{"compound": "MgNi3C", "space_group": "Pm-3m, no. 221", "method": "revTPSS", "total magnetic moment [μB per formula unit]": 0.00}
{"compound": "BeBr2", "space_group": "Ibam, no. 72", "method": "r²SCAN+rVV10", "magnetic moment [μB per formula unit]": 0.00}
{"compound": "CrS", "space_group": "C2/c, no. 15", "method": "optB86b-vdW", "remark": "in its own antiferromagnetic order", "total spin moment [μB per formula unit]": 0.00}
{"compound": "KPd2P2", "space_group": "P4/mmm, no. 123", "method": "r2SCAN", "magnetic moment [μB/formula unit]": 0.00}
{"compound": "CaGaSi", "space_group": "P63/mmc, no. 194", "method": "r2SCAN", "total spin moment [μB/formula unit]": 0.00}
{"compound": "IrCo7", "space_group": "Fm-3m, no. 225", "method": "optB86b-vdW", "total magnetic moment per formula unit [μB]": 11.53}
{"compound": "Ba2AuO2Cl", "space_group": "R-3m, no. 166", "method": "r²SCAN+rVV10", "total magnetic moment [μB per formula unit]": 0.00}
{"compound": "Ga6TeSe4S4", "space_group": "Pmmn", "method": "HSE06+D3", "net moment [μB per formula unit]": 0.00}
{"compound": "Cu2Co2PtNi", "space_group": "P4/mmm, no. 123", "method": "WC", "remark": "another spin order may be lower", "magnetic moment [μB/formula unit]": 4.03}
{"compound": "ScIr3B2", "space_group": "P6/mmm, no. 191", "method": "r2SCAN", "remark": "the magnetic order is undecided", "total magnetic moment [μB/formula unit]": 0.00}
{"compound": "La2Zn7Ga", "space_group": "P-4m2", "method": "r2SCAN", "total magnetic moment per formula unit [μB]": 0.00}
{"compound": "PbCo3(CO3)4", "space_group": "R32, no. 155", "method": "r²SCAN+U", "magnetic moment [μB/formula unit]": 3.0}